Calculated properties

Compound & Symmetry & System & Theory & Mean transverse strain ε$_{trans}$ [%] \\
\hline
BaPt$_2$As & I$\bar{4}$2d, no. 122 & -2% uniaxial deformation along [110] & r2SCAN & 0.813 \\